First-principles data

| Formula | Space group | Case | Functional | ⟨m_h*⟩ (HSE06 w/o SOC) [mₑ] |
|---|---|---|---|---|
| cubic GeTe | Fm-3m | carriers: holes | HSE06 without spin-orbit coupling, averaged at 300 K, over all directions | 0.04 |